Calculated properties

Q: What does PET-OMat-S+D3(BJ) (machine-learned potential) give for Cd3SeTe2 (space group No. 157)?
A: The conventional cell volume is 391.4 Å³ and the number of formula units Z is 2.

Task: estimate the PBEsol result for Zr3TiO8 (space group No. 121).
Answer: unit cell volume 262.0 Å³ and number of formula units Z 2

Q: What does vdW-DF3-opt1 give for Ca2PdGa3Al4 (space group No. 115)?
A: The cell volume is 191.4 Å³ and the number of atoms in the cell is 10.

Q: What does r²SCAN+rVV10 give for Mn5CP2 (space group No. 12)?
A: The volume of the unit cell (160 atoms) is 1773 Å³.

Q: What does PBEsol give for GaAlO2 (space group R-3m)?
A: The unit cell volume (hexagonal axes, 12 atoms) is 123.9 Å³ and the volume per atom is 10.33 Å³.

Task: estimate the r2SCAN result for SrCoIn4 (space group No. 51).
Answer: volume of the unit cell 282.0 Å³ and number of atoms in the cell 12

Task: estimate the rev-vdW-DF2 result for GaSCl (space group No. 38).
Answer: unit cell volume (Z = 2) 157.1 Å³ and volume per atom 26.19 Å³

Q: What does PBE give for Nb3N2 (space group No. 166)?
A: The conventional cell volume (hexagonal axes, 15 atoms) is 188.6 Å³.

Q: What does PBEsol give for Al5Sb3As2 (space group No. 44)?
A: The unit cell volume is 531.8 Å³, the number of formula units Z is 2 and the volume per atom is 26.59 Å³.

Task: estimate the r2SCAN result for Sc3Ni3In4 (space group No. 229).
Answer: cell volume (40 atoms) 763.6 Å³

Task: estimate the r²SCAN+rVV10 result for Rb3LaAc2Te6 (space group C2/m).
Answer: volume of the conventional unit cell 1011 Å³ and number of formula units Z 2

Q: What does r2SCAN give for Fe2TiSi (space group No. 216)?
A: The unit cell volume (16 atoms) is 202.9 Å³.

Q: What does r2SCAN give for VZnGa (space group No. 194)?
A: The volume of the conventional unit cell (Z = 2) is 85.65 Å³.

Q: What does PBEsol give for ZrSn2O (space group No. 65)?
A: The unit cell volume is 313.5 Å³ and the number of atoms in the cell is 16.

Q: What does r2SCAN give for Al3PtAu2 (space group No. 123)?
A: The volume of the unit cell is 92.98 Å³ and the number of formula units Z is 1.

Q: What does r2SCAN give for LaMgAuIn (space group No. 216)?
A: The conventional cell volume (16 atoms) is 392.8 Å³.